DFT results

DFT (r2SCAN) predicts that orthorhombic copper germanium sulfide (Cmc21) (T/K = 300) has a cubic anharmonic force as a percentage of the harmonic force at classical thermal displacements of 21, a Γ_4ph as a percentage of Γ_total for heat-carrying phonons of 14 and a coherences' conductivity κC as a percentage of total lattice thermal conductivity of 2.

DFT (r2SCAN) predicts that monoclinic Fe2Ba2LiN3 (C2/c) (T/K = 600) has a cubic anharmonic force as a percentage of the harmonic force at classical thermal displacements of 29, a Γ_4ph as a percentage of Γ_total for heat-carrying phonons of 9 and a coherences' conductivity κC as a percentage of total lattice thermal conductivity of 15.

DFT (r2SCAN) gives orthorhombic Sc2BaS4 (Pnma) (T/K = 600) a cubic anharmonic force as a percentage of the harmonic force at classical thermal displacements of 24, a Γ_4ph as a percentage of Γ_total for heat-carrying phonons of 7 and a coherences' conductivity κC as a percentage of total lattice thermal conductivity of 19.

DFT (r2SCAN) gives orthorhombic Cu3CaO4 (Cmmm) (T/K = 300) a cubic anharmonic force as a percentage of the harmonic force at classical thermal displacements of 20, a Γ_4ph as a percentage of Γ_total for heat-carrying phonons of 13 and a coherences' conductivity κC as a percentage of total lattice thermal conductivity of 9.